{"formula": "Ag₃NiY₂", "sg": "Pmm2", "xc": "r2SCAN", "EFG tensor eigenvalue Vzz for Ni [×10²¹ V/m²]": 3.81, "(Vxx − Vyy)/Vzz at the Ni site": 0.93, "abs(CQ) for Ni [MHz]": 14.9, "highest Ni NQR frequency [MHz]": 8.47}
{"formula": "FePt6Ni", "sg": "P4/mmm", "case": "+1% biaxial strain in the (001) plane", "xc": "PBEsol+DMFT", "largest persistent d-electron local moment in the paramagnet [μ_B]": 2.913, "instantaneous d-shell moment (maximum over sites) [μ_B]": 3.062}
{"formula": "AlZr", "sg": "P4/mmm", "xc": "r2SCAN", "unscreened plasma frequency [eV]": 5.40, "rms band velocity at the Fermi level [×10⁵ m/s]": 5.61, "ρλ [×10⁻¹⁶ Ω m²]": 9.87, "ωp,min [eV]": 4.68, "Drude plasma energy (maximum over directions) [eV]": 5.72, "figure of merit ρλ along the optimal transport axis [×10⁻¹⁶ Ω m²]": 8.74}
{"formula": "magnesium selenide (MgSe)", "sg": "R3m", "xc": "PBEsol", "atomic volume [Å3/atom]": 26}
{"formula": "C16H17CuNO4S", "sg": "P-1", "xc": "r²SCAN+rVV10", "E_hull [meV atom⁻¹]": 182, "crystal binding energy relative to isolated atoms [eV per atom]": 4.90, "mass density [g/cc]": 1.63}
{"formula": "zinc cyanamide (ZnCN₂)", "sg": "R3̄m", "xc": "LDA", "min. optical phonon freq. at Γ (imag. as negative) [cm^-1]": 218.5}
{"formula": "ordered Mg₀.₅Cd₀.₂₅Zn₀.₂₅S", "sg": "P4̄2m", "xc": "HSE06", "calculated minimum direct band gap [eV]": 3.450}
{"formula": "Zr2SeS3", "sg": "C2/m", "case": "Al on Zr's site, site 4i at 0.25 0 0.12, in the growth that favours it most", "xc": "r²SCAN+rVV10 with HSE06 band edges", "remark": "further charges may be stable", "defect formation energy at mid-gap [eV]": 1.09}
{"formula": "CoMnSi₂Y", "sg": "I4̄m2", "xc": "r2SCAN", "EFG tensor eigenvalue Vzz for Y [×10²¹ V/m²]": -1.51, "(Vxx − Vyy)/Vzz at the Y site": 0.00, "EFG tensor eigenvalue Vzz for Mn [×10²¹ V/m²]": 0.48, "(Vxx − Vyy)/Vzz at the Mn site": 0.00, "abs(CQ) for Mn [MHz]": 3.83, "highest Mn NQR frequency [MHz]": 1.15}
{"formula": "Mo₂O₁₂P₃", "sg": "P1̄", "xc": "r²SCAN+U", "calculated bandgap [eV]": 1.5}
{"formula": "AgF₆PdPt", "sg": "P4₂nm", "xc": "r2SCAN", "electron density-of-states effective mass [m0]": 2.4, "effective density of states for electrons at T = 300 K [cm⁻³]": 9.4e+19, "energy distance to the next-lowest conduction band with the same spin orientation [eV]": 0.00, "E_CBM(opposite spin) − E_CBM [eV]": 0.50, "mh [m0]": 2.2, "m*_DOS,h [m0]": 5.7}
{"formula": "Al₃CuGe₂Y₃", "sg": "P31m", "case": "neutral Y monovacancy (VY), relative to the pure elements, supercell of 27 atoms", "xc": "vdW-DF3-opt2", "remark": "doubtful: it includes the strain energy of another functional's geometry", "formation energy E_f [eV]": 3.1}
{"formula": "hexagonal titanium diboride", "xc": "r2SCAN", "density of states within about 0.4 eV of the Fermi energy [states/eV per atom]": 0.135, "direction-averaged ωp [eV]": 3.710, "in-plane Drude plasma frequency [eV]": 3.802, "direction-averaged resistivity scaling figure of merit (ρ0λ) [10⁻¹⁶ Ω m²]": 22.76, "ab-plane ρ × λ [10⁻¹⁶ Ω m²]": 20.92, "c-axis resistivity scaling figure of merit (ρ0λ) [10⁻¹⁶ Ω m²]": 27.62}
{"formula": "potassium strontium hexanitrocuprate(II) (K₂SrCu(NO₂)₆)", "sg": "Fmmm", "xc": "r2SCAN", "E_hull [meV atom⁻¹]": 141, "crystal binding energy relative to isolated atoms [eV per atom]": 4.04, "mass density [g/cc]": 2.85}
{"formula": "PdGe on AlP(001)", "xc": "r²SCAN with HSE06 band edges", "remark": "this method failed a lab check: a barrier's change between two contacts on one III–V crystal; this method failed a lab check: a barrier's change between two nitrides or other such compounds on Si or Ge", "n-SBH [eV]": 0.81, "p-SBH [eV]": 1.45}
{"formula": "Pd₃RhSb₈", "sg": "P2/m", "xc": "r²SCAN+rVV10", "atomic volume [Å3/atom]": 23}
{"formula": "CrNi₆Pt₂", "sg": "C2/m", "xc": "r2SCAN", "net magnetization [μB/atom]": 0.8}
{"formula": "CsMgH3", "sg": "R-3m", "xc": "r2SCAN", "mn* parallel to the (001) plane [m0]": 0.40, "electron effective mass along c [m0]": 0.42}
{"formula": "MgPtZn4", "sg": "F-43m", "xc": "r2SCAN", "volume-specific absorption cross-section σ_abs/V of a small sphere in H₂O (400–700 nm) [μm²/μm³]": 6.6, "volume-specific absorption cross-section σ_abs/V of a small sphere in H₂O (700–1350 nm) [μm²/μm³]": 1.4}
{"formula": "PdS₄Se₂Ta₂", "sg": "C2/m", "case": "positive charge carriers (holes)", "xc": "HSE06 + SOC", "S (300 K, doping 1e+18 cm⁻³) [μV K⁻¹]": -21, "S (300 K, doping 1e+19 cm⁻³) [μV K⁻¹]": -20, "S (300 K, doping 1e+20 cm⁻³) [μV K⁻¹]": -9}
{"formula": "CaCu₂La₂O₆", "sg": "I4/mmm", "xc": "r2SCAN", "atomic volume [Å3/atom]": 13}
{"formula": "Ag₆AlAu₂", "sg": "C2/m", "xc": "r2SCAN", "Fermi-level density of states [per eV per atom]": 0.26}
{"formula": "B₆CrZr₂", "sg": "P6/mmm", "xc": "r2SCAN", "μ_0M_s [T]": 0.30, "spin polarization at EF [%]": 52}
{"formula": "Rb3AuI2", "sg": "Immm", "xc": "PBEsol", "min. optical phonon freq. at Γ (imag. as negative) [cm^-1]": 30.15, "one-third of the trace of the high-frequency dielectric tensor": 3.135, "directionally averaged long-wavelength refractive index": 1.770}